Formula  Symmetry  Method  Remark  Result
RbAgGaF₆ (rubidium silver gallium fluoride)  No. 5  SCAN+rVV10  doubtful: the average over energy may be far from the value at the Fermi level itself, and can even change the other way  DOS within ~0.2 eV of EF 0.612 states/eV per atom
intermetallic CoNiAl₂  No. 225  PBEsol+SOC  -  DOS within ~0.2 eV of EF 0.698 states/eV per atom; highest spin magnetic moment among all atomic sites 0.307 μB; max. abs. orbital moment on a single atom 0.016 μB